{"formula": "PbSb2O6", "sg": "P-31m", "case": "at 6 GPa", "xc": "DFT (PBEsol)", "a [Å]": 5.295, "unit-cell parameter c [Å]": 5.136, "mass density [g/cc]": 7.279, "mean nearest-neighbour distance [Å]": 2.050, "shortest Pb–neighbor distance in the first coordination shell [Å]": 2.483, "d_max from Pb to its first coordination shell [Å]": 2.483, "measured": "PbSb2O6 (PbSb2O6 type, P-31m) at ambient pressure: a = 5.3, c = 5.37 Å"}
{"formula": "Ca3O4H2", "sg": "R-3m", "xc": "the Bethe-Salpeter equation (on r2SCAN's bands)", "Bethe-Salpeter binding energy E_b of the first singlet exciton [eV]": 0.793, "energy of the first bright exciton relative to the lowest singlet exciton [meV]": 14, "energy spacing from the lowest singlet exciton (S_1) to the first nondark one [meV]": 14, "total oscillator strength of the lowest bright exciton [per nm³]": 3.52, "first bright exciton's oscillator strength in its most strongly absorbed polarisation [per nm³]": 5.3, "singlet–triplet energy gap ΔE_ST [meV]": 78.5}
{"formula": "1T-TiSe2", "sg": "P-3m1", "case": "sheet, 2 layers", "xc": "optB88-vdW", "energy of cleavage [J m-2]": 0.43}
{"formula": "NiBa", "sg": "P6_3/mmc", "case": "(11-20)-oriented surface, no spin", "xc": "DFT (PBE)", "surface energy per unit area [J m-2]": 0.54}
{"formula": "La2Si2O7", "sg": "C2/m", "xc": "DFT (r2SCAN)", "remark": "the crystal is unstable", "energy release (−ΔE) for reaction with water ice [eV per molecule]": 0.07}
{"formula": "NbTaN", "sg": "P3m1", "xc": "DFT (PBEsol)", "cell volume per atom [Å³ per atom]": 13.3}
{"formula": "NHS4Cl4", "sg": "P1", "xc": "r2SCAN+D4", "cell volume per atom [Å³ per atom]": 25.4}
{"formula": "sphalerite (ZnS)", "case": "+1% uniaxial strain along [111]", "xc": "DFT (PBEsol)", "computed smallest direct gap [eV]": 2.038, "measured": "unstrained ZnS (sphalerite, F-43m): band gap = 3.6 eV (at Γ)"}